Simulation summary

We ran PBE+U on cubic Al12 Eu1 Li16 (I-43m) (remark: another spin order may be lower) and found that its total magnetic moment is 7.13 μB/formula unit.
We ran mBEEF on hexagonal Ag1 Dy1 Pb1 (P63mc) (remark: another spin order may be lower) and found that its total spin moment per formula unit is 4.76 μB.
We ran DFT-PBEsol on cubic Cd1 O6 Re1 Sr2 (Fm-3m) (remark: another spin order may be lower) and found that its total magnetic moment per formula unit is 0.96 Bohr magnetons.
We ran DFT-r2SCAN on monoclinic B3 Be1 Ru2 Y2 (Pc) and found that its magnetic moment is 0.00 μB/formula unit.
We ran r2SCAN+rVV10 on monoclinic Cl1 Cu1 F4 (P2/c) and found that its magnetic moment is 0.00 μB/formula unit.
We ran DFT (LDA) on cubic Ce1 Mg1 (Pm-3m) (remark: doubtful) and found that its magnetic moment is 0.43 μB per formula unit.
We ran DFT-PBEsol on NaMnO2 (P-1) and found that its magnetic moment per formula unit is 0.00 μB.
When Li3MnSb2 (I-42d) is calculated with DFT-r2SCAN, the magnetic moment per formula unit is 4.00 μB.
When orthorhombic Mn5 Pt1 Sn2 (Amm2) is calculated with DFT-r2SCAN, the magnetic moment per formula unit is 0.00 μB.
We ran DFT-HSE06 on cubic Cl6 Cs1 Mn1 Tl1 (F-43m) and found that its magnetic moment is 0.00 μB/formula unit.
When tetragonal Mn1 N5 Y4 (I4/m) is calculated with DFT-r2SCAN (remark: the magnetic order is undecided), the net magnetic moment is 0.00 μB per formula unit.
When hexagonal Be4 Ga2 Ge2 Si3 Th5 (P-6m2) is calculated with DFT-r2SCAN, the magnetic moment is 0.00 μB/formula unit.
When NaFeS2 (I-42d) is calculated with DFT-PBEsol, the total spin moment is 0.00 μB per formula unit.
We ran r2SCAN+rVV10 on trigonal Nb1 Te6 Ti2 (P-31m) and found that its net moment is 0.00 μB/formula unit.
We ran DFT-PBEsol on Fe2PtCoNi4 (P4/mmm) (remark: another spin order may be lower) and found that its total spin moment is 10.24 μB per formula unit.
We ran r2SCAN+rVV10 on rhombohedral Cl6 Er1 Sc1 (R-3) (remark: 4f moments left out) and found that its magnetic moment per formula unit is 0.00 μB.
When monoclinic Ba3 H2 I4 (P21/m) is calculated with r2SCAN+rVV10, the net moment per formula unit is 0.00 μB.
We ran r2SCAN+rVV10 on orthorhombic B1 Li3 O3 (Pnma) and found that its total spin moment is 0.00 μB/formula unit.
We ran DFT-r2SCAN on tetragonal La2 O5 Sr1 Zn1 (I4/mcm) and found that its total magnetization is 0.00 μB per formula unit.
We ran DFT-PBEsol on orthorhombic Cu2 Fe1 Pd4 Pt2 (Imm2) (remark: another spin order may be lower) and found that its total magnetic moment per formula unit is 4.37 μB.
When tetragonal Fe5 Ir4 (I4/mmm) is calculated with DFT-r2SCAN, the magnetic moment is 3.29 μB/formula unit.
We ran DFT-r2SCAN on tetragonal Al4 Fe2 Ni1 (I4/mmm) and found that its total magnetic moment per formula unit is 0.00 Bohr magnetons.
When cubic C3 Nb1 W3 (Pm-3m) is calculated with DFT-PBEsol, the total spin moment is 0.00 μB/formula unit.
We ran DFT-PBEsol on cubic Co3 Ga4 Ir1 (Im-3m) (remark: the magnetic order is undecided) and found that its magnetic moment per formula unit is 0.47 μB.
When orthorhombic Ni1 Pt1 (Pmmn) is calculated with PBEsol+SOC, the net magnetic moment is 0.96 μB per formula unit.
We ran r2SCAN+rVV10 on orthorhombic Au1 Bi1 Cs2 (Cmcm) and found that its net moment per formula unit is 0.00 μB.
We ran DFT-r2SCAN on hexagonal Cu2 La1 Mg1 (P63/mmc) and found that its magnetic moment is 0.00 μB/formula unit.
When tetragonal S1 Sb1 U1 (P4/nmm) is calculated with DFT-r2SCAN, the total magnetic moment per formula unit is 2.85 Bohr magnetons.
We ran DFT-r2SCAN on rhombohedral Sn2 Ti5 (R-3m) and found that its magnetic moment is 0.00 μB per formula unit.
When Co3Pt6Ni2Pd (P-1) is calculated with PBEsol+SOC (remark: another spin order may be lower), the magnetic moment per formula unit is 8.91 μB.
We ran r2SCAN0 on Pd2Si (P-62m) and found that its magnetic moment is 0.00 μB per formula unit.
We ran r2SCAN+rVV10 on K2GeBr2Cl2 (Pbam) and found that its total magnetic moment per formula unit is 0.00 Bohr magnetons.